Calculated properties

Within r2SCAN, ZrOF$_{2}$ (Pnna, #52) is found to have a principal EFG component V$_{zz}$ at the Zr site of 6.37 ×10²¹ V/m², an asymmetry parameter η of the Zr EFG tensor of 0.74, an absolute value of the nuclear quadrupole coupling constant of zirconium of 27.1 MHz, a highest ν$_{NQR}$(Zr) of 7.49 MHz, a principal EFG component V$_{zz}$ at the O site of 1.20 ×10²¹ V/m² and an asymmetry parameter η of the O EFG tensor of 0.82.